DFT results

Q: What does r2SCAN give for Mn4AuGeN2 [P-6m2]?
A: The volume is 13 Å³ per atom.

Task: estimate the r2SCAN result for the (131) surface plane of Y6AuS5 [C2/m] (Y6AuS5 termination above Y6AuS5).
Answer: outer atoms move out from slab middle (Y) -0.14 Å, outer atoms move out from slab middle (S) 0.09 Å and outer atoms move out from slab middle (Au) 0.08 Å

Task: estimate the HSE06 result for SrAu2O4 [I4_1/a].
Answer: calculated band gap 3.3 eV

Task: estimate the r2SCAN+U+rVV10 result for Mn3Sb2O4Br4 [Cmce].
Answer: calculated least direct gap 2.12 eV and calculated band gap with spin-orbit coupling 2.09 eV

Q: What does r2SCAN+U give for the (100) surface of Rb2KFeF6 [Fm-3m] (ending in half a plane of Rb over F, from the bulk band edges)?
A: The surface ionization energy is 5.7 eV.

Q: What does HSE06 give for Zn4SSe2Te [Pmm2]?
A: The calculated band gap is 1.9 eV.

Task: estimate the r2SCAN + SOC result for BaCa2P2 [P-3m1].
Answer: valence spin splitting 0.00 meV, valence spin splitting coefficient α 0.00 eV Å, conduction spin splitting 0.00 meV and conduction spin splitting coefficient α 0.00 eV Å

Q: What does PBEsol give for Sc2TaNbO8 [Pnc2] (at 12 GPa)?
A: The lattice constant a is 4.930 Å, the lattice constant b is 4.423 Å, the lattice constant c is 11.93 Å, the density is 6.276 g/cm³ and the mean distance to the nearest neighbour is 1.941 Å.

Q: What does r2SCAN give for Ni12IrGe3 [P4/mmm]?
A: The log moment slope with log volume is 2.26 and the hydrostatic bulk modulus is 217 GPa.

Q: What does r2SCAN+D3(BJ)-ATM give for Hg3In3As2PSe3 [Cm] (biaxial ε∥ = +4.5%, (010) plane)?
A: The volume is 30 Å³ per atom.

Q: What does TM give for Ba2IrNiO6 [Fm-3m]?
A: The largest spin moment on one atom is 1.709 μB.

Q: What does r2SCAN+rVV10 give for SrCuInSe3 [P2_1/m]?
A: The energy of formation is -1.1 eV per atom.

Q: What does r2SCAN+rVV10 give for BaSb [P-62m] (evaluated at temperature T = 300 K)?
A: The lattice thermal conductivity within one 100 nm grain (a) is 1.5 W/(m K), the lattice thermal conductivity within one 100 nm grain (b) is 1.5 W/(m K) and the lattice thermal conductivity within one 100 nm grain (c) is 1.6 W/(m K).

Q: What does r2SCAN+rVV10 give for Cmc21 Sr2Nb2O7(010) on P-4m2 InGaAs2(100) [zincblende (110)]?
A: The work of separation is 0.80 J/m², the shortest distance across is 2.32 Å and the interface dipole is -1.44 eV.

Task: estimate the r2SCAN result for HfNi12Al3 [P4/mmm].
Answer: net spin moment (with spin-orbit coupling) 2.24 μB per formula unit

Q: What does HSE06 give for BaP10 [Cmc2_1]?
A: The calculated widest gap near the Fermi level is 1.966 eV and the calculated gap between filled and empty levels is 1.966 eV.